K3Mn2S4 (C2/c, no. 15) was studied in r²SCAN+rVV10, where its cell volume equals 913.0 Å³, its number of atoms in the cell equals 36 and its volume per atom equals 25.36 Å³.
Within DFT-PBEsol, InGaWO6 (P-31c, no. 163) is found to have a cell volume of 205.6 Å³ and a number of formula units Z of 2.
Within DFT-r2SCAN, Sc3TaIr4 (I4/mmm, no. 139) is found to have a cell volume (Z = 2) of 265.0 Å³.
NaTi6O11 (C2/m, no. 12) was studied in DFT-r2SCAN, where its cell volume (Z = 2) equals 432.7 Å³.
Within DFT-r2SCAN, KFe2S2 (I4/mmm) is found to have a cell volume of 193.1 Å³, a number of formula units Z of 2 and a volume per atom of 19.31 Å³.
Within DFT-r2SCAN, NaBi2Te4 (R-3m) is found to have a cell volume (hexagonal axes, 21 atoms) of 712.3 Å³ and a volume per atom of 33.92 Å³.
Sr7NiGe (P-6m2, no. 187) was studied in DFT-PBEsol, where its cell volume equals 383.4 Å³ and its number of formula units Z equals 1.
Ag3Se2 (P-421m) was studied in DFT-r2SCAN, where its cell volume equals 230.4 Å³, its number of formula units Z equals 2 and its volume per atom equals 23.04 Å³.
Cu2GeSe2S (Imm2) was studied in DFT-HSE06, where its cell volume equals 248.2 Å³ and its number of formula units Z equals 2.
LaAt3 (Cmcm, no. 63) was studied in PET-MAD-S 1.6+D3(BJ) (machine-learned potential), where its cell volume equals 661.6 Å³, its number of atoms in the cell equals 16 and its volume per atom equals 41.35 Å³.
AgMnSnTe3 (P2_1/m, no. 11) was studied in r²SCAN+rVV10, where its cell volume equals 329.6 Å³ and its number of atoms in the cell equals 12.
B1 SrSe was studied in PET-OMAD-S (machine-learned potential), where its cell volume equals 238.0 Å³ and its number of formula units Z equals 4.
Within MACE-MPA-0 (machine-learned potential), ZrRuSi (P-62m) is found to have a cell volume of 145.4 Å³ and a number of formula units Z of 3.
PbFCl-type BaFCl was studied in PET-OMAD-S (machine-learned potential), where its cell volume (Z = 2) equals 136.1 Å³.
Zr2TiNbGe2 (P-4m2) was studied in PET-OMat-S (machine-learned potential), where its cell volume (6 atoms) equals 111.1 Å³.
CsNaThBr6 (P-31c, no. 163) was studied in r²SCAN+rVV10, where its cell volume (18 atoms) equals 745.2 Å³.
PbHgS2 (R3m, no. 160) was studied in vdW-DF-cx, where its cell volume (hexagonal axes) equals 365.4 Å³ and its number of atoms in the cell equals 12.
Within DFT-PBE, Rh2HfSi (P6_3/mmc, no. 194) is found to have a cell volume of 127.7 Å³ and a number of formula units Z of 2.
Within DFT-PBEsol, ZrTiN (Pmn2_1, no. 31) is found to have a cell volume (6 atoms) of 83.39 Å³.
Within SCAN, SnPbSeTe (C2, no. 5) is found to have a cell volume (16 atoms) of 501.9 Å³.
Within PBE+D3, PbVO3Cl (Pnma, no. 62) is found to have a cell volume of 385.4 Å³ and a number of atoms in the cell of 24.
CrNi14Cu (P4/mmm, no. 123) was studied in DFT-r2SCAN, where its cell volume equals 171.4 Å³ and its number of formula units Z equals 1.
Within DFT-r2SCAN, YNi4Cu (P-6m2, no. 187) is found to have a cell volume of 80.64 Å³ and a number of formula units Z of 1.
Within SOGGA, Sr3Zn2P4 (C2/m, no. 12) is found to have a cell volume of 394.2 Å³ and a number of atoms in the cell of 18.
Ca4Ag (I4/m, no. 87) was studied in DFT-HSE06, where its cell volume (Z = 2) equals 367.7 Å³ and its volume per atom equals 36.77 Å³.
Ni13Pd3B (R-3m) was studied in DFT-r2SCAN, where its cell volume (hexagonal axes, 51 atoms) equals 569.2 Å³.
Within revPBE, antifluorite Li2S (Fm-3m, no. 225) is found to have a cell volume of 192.6 Å³ and a number of atoms in the cell of 12.
Within MACE-MPA-0+D3(BJ) (machine-learned potential), Hf2ZrSiO8 (I-4, no. 82) is found to have a cell volume of 256.7 Å³ and a number of atoms in the cell of 24.
Within DFT-PBEsol, Zn2SSe (P3m1) is found to have a cell volume of 248.5 Å³, a number of formula units Z of 3 and a volume per atom of 20.71 Å³.
Within r²SCAN+rVV10, BaEr2Se4 (Pnma, no. 62) is found to have a cell volume (28 atoms) of 783.7 Å³.
Within DFT-r2SCAN, UCo4Sn (F-43m) is found to have a cell volume of 326.8 Å³ and a number of formula units Z of 4.
Within DFT-r2SCAN, SrAgSi3 (I4mm, no. 107) is found to have a cell volume of 197.2 Å³, a number of formula units Z of 2 and a volume per atom of 19.72 Å³.